Simulation summary

We ran DFT-r2SCAN on anti-ThCr2Si2-type Ce2BiO2 and found that its ⟨V_Bader⟩(Ce) is 19.7 Å³, its ⟨V_Bader⟩(Bi) is 43.8 Å³ and its ⟨V_Bader⟩(O) is 13.1 Å³.

We ran r2SCAN+U on MnW3(PO4)6 [R3] and found that its ⟨V_Bader⟩(Mn) is 9.5 Å³, its ⟨V_Bader⟩(W) is 9.2 Å³, its ⟨V_Bader⟩(P) is 2.8 Å³ and its ⟨V_Bader⟩(O) is 16.2 Å³.

When hexagonal As2 Mn1 Zr6 [P-62m, #189] is calculated with DFT-r2SCAN, the ⟨V_Bader⟩(Zr) is 17.6 Å³, the ⟨V_Bader⟩(Mn) is 22.1 Å³ and the ⟨V_Bader⟩(As) is 25.7 Å³.

When AlRuO4 [P21/c] is calculated with DFT-r2SCAN, the ⟨V_Bader⟩(Al) is 3.2 Å³, the ⟨V_Bader⟩(Ru) is 9.6 Å³ and the ⟨V_Bader⟩(O) is 11.5 Å³.

We ran r2SCAN+U on rhombohedral Be2 Cs1 F8 Mo1 [R-3, #148] and found that its ⟨V_Bader⟩(Cs) is 36.9 Å³, its ⟨V_Bader⟩(Be) is 1.3 Å³, its ⟨V_Bader⟩(Mo) is 12.7 Å³ and its ⟨V_Bader⟩(F) is 15.8 Å³.

When monoclinic C6 F12 Te2 [P21/c, #14] is calculated with r2SCAN+rVV10, the ⟨V_Bader⟩(C) is 4.9 Å³, the ⟨V_Bader⟩(Te) is 35.9 Å³ and the ⟨V_Bader⟩(F) is 14.2 Å³.

We ran r2SCAN+U on monoclinic I5 Pu2 [C2/c, #15] and found that its ⟨V_Bader⟩(Pu) is 24.4 Å³ and its ⟨V_Bader⟩(I) is 44.6 Å³.

When tetragonal Be1 Hg1 Te2 [I-42d, #122] is calculated with r2SCAN+rVV10, the ⟨V_Bader⟩(Hg) is 28.2 Å³, the ⟨V_Bader⟩(Be) is 3.1 Å³ and the ⟨V_Bader⟩(Te) is 39.8 Å³.

When orthorhombic Mg5 Zr3 [Cmmm, #65] is calculated with DFT-r2SCAN, the ⟨V_Bader⟩(Mg) is 11.0 Å³ and the ⟨V_Bader⟩(Zr) is 41.6 Å³.

We ran DFT-r2SCAN on PdSiP [C2/m] and found that its ⟨V_Bader⟩(Pd) is 20.8 Å³, its ⟨V_Bader⟩(Si) is 10.3 Å³ and its ⟨V_Bader⟩(P) is 21.6 Å³.

When rhombohedral As2 Sn2 Sr1 [R-3m, #166] is calculated with r2SCAN+rVV10, the ⟨V_Bader⟩(Sr) is 19.7 Å³, the ⟨V_Bader⟩(Sn) is 25.9 Å³ and the ⟨V_Bader⟩(As) is 33.1 Å³.

When ordered inverse spinel MgIn2O4 [P4122, #91] is calculated with DFT-r2SCAN, the ⟨V_Bader⟩(Mg) is 4.6 Å³, the ⟨V_Bader⟩(In) is 13.1 Å³ and the ⟨V_Bader⟩(O) is 14.2 Å³.

When monoclinic C3 O1 S2 Y6 [C2/m, #12] is calculated with DFT-r2SCAN, the ⟨V_Bader⟩(Y) is 14.2 Å³, the ⟨V_Bader⟩(C) is 20.4 Å³, the ⟨V_Bader⟩(O) is 17.7 Å³ and the ⟨V_Bader⟩(S) is 25.5 Å³.

When monoclinic La4 S2 Se1 Te1 [P2/m, #10] is calculated with r2SCAN+rVV10, the ⟨V_Bader⟩(La) is 23.5 Å³, the ⟨V_Bader⟩(Te) is 40.1 Å³, the ⟨V_Bader⟩(Se) is 33.9 Å³ and the ⟨V_Bader⟩(S) is 28.2 Å³.

We ran DFT-r2SCAN on orthorhombic Fe6 Ir1 Ni1 [Cmmm, #65] and found that its ⟨V_Bader⟩(Fe) is 11.1 Å³, its ⟨V_Bader⟩(Ni) is 12.3 Å³ and its ⟨V_Bader⟩(Ir) is 18.5 Å³.

When orthorhombic B2 In1 Ir2 [Fddd, #70] is calculated with DFT-r2SCAN, the ⟨V_Bader⟩(Ir) is 18.7 Å³, the ⟨V_Bader⟩(In) is 16.2 Å³ and the ⟨V_Bader⟩(B) is 7.8 Å³.

When trigonal Ba1 Cu2 S2 [P-3m1, #164] is calculated with DFT-r2SCAN, the ⟨V_Bader⟩(Ba) is 24.9 Å³, the ⟨V_Bader⟩(Cu) is 14.1 Å³ and the ⟨V_Bader⟩(S) is 23.7 Å³.

When orthorhombic Cd1 Cs2 F5 K1 [Immm, #71] is calculated with DFT-r2SCAN, the ⟨V_Bader⟩(Cs) is 34.2 Å³, the ⟨V_Bader⟩(K) is 23.3 Å³, the ⟨V_Bader⟩(Cd) is 13.7 Å³ and the ⟨V_Bader⟩(F) is 17.1 Å³.

When Hf3Ni4P4 [Immm] is calculated with DFT-r2SCAN, the ⟨V_Bader⟩(Hf) is 12.5 Å³, the ⟨V_Bader⟩(Ni) is 11.1 Å³ and the ⟨V_Bader⟩(P) is 16.6 Å³.

We ran r2SCAN+rVV10 on tetragonal Ba1 Cd1 Cl4 [P4/nbm, #125] and found that its ⟨V_Bader⟩(Ba) is 25.9 Å³, its ⟨V_Bader⟩(Cd) is 17.9 Å³ and its ⟨V_Bader⟩(Cl) is 31.6 Å³.

We ran DFT-r2SCAN on rhombohedral Ca3 N8 Ta3 Zr1 [R-3m, #166] and found that its ⟨V_Bader⟩(Ca) is 11.8 Å³, its ⟨V_Bader⟩(Zr) is 10.2 Å³, its ⟨V_Bader⟩(Ta) is 10.3 Å³ and its ⟨V_Bader⟩(N) is 14.7 Å³.

When monoclinic I1 Na2 Ni1 O6 [C2/m, #12] is calculated with DFT-r2SCAN, the ⟨V_Bader⟩(Na) is 7.7 Å³, the ⟨V_Bader⟩(Ni) is 8.1 Å³, the ⟨V_Bader⟩(I) is 8.2 Å³ and the ⟨V_Bader⟩(O) is 12.9 Å³.

When hexagonal Au7 Ca2 Zn12 [P-6, #174] is calculated with DFT-r2SCAN, the ⟨V_Bader⟩(Ca) is 14.2 Å³, the ⟨V_Bader⟩(Au) is 24.4 Å³ and the ⟨V_Bader⟩(Zn) is 14.0 Å³.

When TiNbMo [I4mm] is calculated with DFT-r2SCAN, the ⟨V_Bader⟩(Ti) is 11.6 Å³, the ⟨V_Bader⟩(Nb) is 18.1 Å³ and the ⟨V_Bader⟩(Mo) is 20.4 Å³.

We ran DFT-r2SCAN on orthorhombic Co3 Fe1 La2 [Cmcm, #63] and found that its ⟨V_Bader⟩(La) is 20.6 Å³, its ⟨V_Bader⟩(Co) is 16.3 Å³ and its ⟨V_Bader⟩(Fe) is 14.8 Å³.

When trigonal Br9 Cs3 Na1 Pu2 [P-3m1, #164] is calculated with r2SCAN+U, the ⟨V_Bader⟩(Cs) is 44.1 Å³, the ⟨V_Bader⟩(Na) is 9.2 Å³, the ⟨V_Bader⟩(Pu) is 22.6 Å³ and the ⟨V_Bader⟩(Br) is 44.0 Å³.

When hexagonal Mg2 Ni3 Si1 [P63/mmc, #194] is calculated with DFT-r2SCAN, the ⟨V_Bader⟩(Mg) is 5.5 Å³, the ⟨V_Bader⟩(Ni) is 16.8 Å³ and the ⟨V_Bader⟩(Si) is 16.1 Å³.

We ran r2SCAN+rVV10 on Ba4HfAs4 [P42/nmc] and found that its ⟨V_Bader⟩(Ba) is 30.5 Å³, its ⟨V_Bader⟩(Hf) is 16.1 Å³ and its ⟨V_Bader⟩(As) is 44.2 Å³.

When orthorhombic Cd1 Cu2 O3 [Pmmn, #59] is calculated with r2SCAN+U, the ⟨V_Bader⟩(Cu) is 10.6 Å³, the ⟨V_Bader⟩(Cd) is 14.1 Å³ and the ⟨V_Bader⟩(O) is 11.7 Å³.

When tetragonal F1 Ge3 La5 [I4/mcm, #140] is calculated with DFT-r2SCAN, the ⟨V_Bader⟩(La) is 25.3 Å³, the ⟨V_Bader⟩(Ge) is 33.8 Å³ and the ⟨V_Bader⟩(F) is 12.9 Å³.

When rhombohedral Pr1 Rb1 S2 [R-3m, #166] is calculated with r2SCAN+rVV10, the ⟨V_Bader⟩(Rb) is 28.0 Å³, the ⟨V_Bader⟩(Pr) is 20.1 Å³ and the ⟨V_Bader⟩(S) is 35.0 Å³.

When rhombohedral La1 Nb2 Ni9 [R-3m, #166] is calculated with DFT-r2SCAN, the ⟨V_Bader⟩(La) is 18.3 Å³, the ⟨V_Bader⟩(Nb) is 14.4 Å³ and the ⟨V_Bader⟩(Ni) is 12.4 Å³.